Simulation summary

Br4CeCl2Cs2 (C2/m) by r²SCAN+rVV10 shifted to the HSE06 gap -> index of refraction at 589 nm for light polarized 43° from the c-axis 1.91, refractive index at 589 nm in a direction 41° from the a axis 1.99, index of refraction along b at a wavelength of 589 nm 2.02
BClN2Sr2 (Pnma), Va_Cl×, Cl-rich by r²SCAN -> E_form 4.89 eV
amorphous Si77N18B5 at 2.387 g/cm³ by r²SCAN+rVV10 (remark: a learned potential made the glass; this method failed its lab check; its conductivities tend to be low) -> thermal conductivity at 100 K from Allen-Feldman theory 0.435 W/(m K), thermal conductivity at 150 K from Allen-Feldman theory 0.591 W/(m K), thermal conductivity at 200 K from Allen-Feldman theory 0.684 W/(m K), thermal conductivity at 250 K from Allen-Feldman theory 0.740 W/(m K), thermal conductivity at 400 K from Allen-Feldman theory 0.815 W/(m K), thermal conductivity at 500 K from Allen-Feldman theory 0.836 W/(m K)
AlCScY2 (P4/mmm) by r²SCAN -> 11 component of the elastic stiffness tensor in Voigt notation 200 GPa, 12 component of the elastic stiffness tensor in Voigt notation 25.6 GPa, 13 component of the elastic stiffness tensor in Voigt notation 42.3 GPa, 33 component of the elastic stiffness tensor in Voigt notation 188 GPa, 44 component of the elastic stiffness tensor in Voigt notation 75.8 GPa, 66 component of the elastic stiffness tensor in Voigt notation 62.1 GPa
Se2Si (Fdd2), gap: HSE06, wavelength: 589, thickness: 500 by an independent-particle absorption spectrum (r²SCAN, shifted to HSE06's gap) -> calculated optical absorption edge minus bandgap 0.19 eV, 589 nm refractive index 2.55, birefringence at a wavelength of 589 nm 0.095
Li3O4Sb (P2/c), Sb_Li, Wyck. 2e, frac. coords [0, 0.07, 0.25] by r²SCAN with HSE06 band edges (remark: further charges may be stable) -> free-to-bound emission linewidth at 300 K (hole capture in charge state +3) 0.81 eV
Cu2Zn9Zr (I41/amd) by r²SCAN -> avg. Bader charge (Zr) 1.51 e, avg. Bader charge (Cu) -0.33 e, avg. Bader charge (Zn) -0.09 e
IrNiO6Zn2 (P21/c) by r²SCAN+U -> Ni NQCC (absolute value) 17.0 MHz, highest ν_NQR(Ni) 8.51 MHz
Ag2AlInMgSr (C2/m) by SOGGA -> mean atomic volume 22.8 Å³/atom
Pd8Te (I4/mmm) by r²SCAN+rVV10 -> elastic shear modulus 33 GPa, Young's modulus (Y) 94 GPa
C12H24N2O2 (P21/c) by r²SCAN+rVV10 -> energy above the hull (EAH) 113 meV per atom, cohesive energy (E_coh) 4.33 eV atom⁻¹, density 1.29 g/cm^3
K2NaTe4U (P2/m) by HSE06 -> calculated Eg 1.03 eV